{"formula": "K₂In₂SnO₆", "sg": "C2/m", "xc": "HSE06", "calculated least direct gap [eV]": 3.97, "density [g/cm³]": 5.08, "energy above competing phases [meV/atom]": -8}
{"formula": "Sr₂Ni₃O₈", "sg": "C2/m", "xc": "r2SCAN+rVV10", "calculated least direct gap [eV]": 1.09}